First-principles data

Q: What does RPBE against the same mixture relaxed again give for A15 Nb3Ga [Pm-3n] (compare: mixture)?
A: The energy in RPBE above the mixture of its competing phases is 36 meV per atom.